Computed values

At the r2SCAN level, Sr4PS2Cl (space group No. 139) shows a cell volume (16 atoms) of 455.0 Å³.

At the AM05 level, Co3InN (space group No. 221) shows a cell volume of 54.19 Å³ and a number of atoms in the cell of 5.

According to SevenNet-0 (machine-learned potential), Sr2SO (space group P4/mmm) has a cell volume of 92.17 Å³ and a number of formula units Z of 1.

At the PBEsol level, AgIn2AsSe2 (space group I-4m2) shows a cell volume (Z = 2) of 332.0 Å³.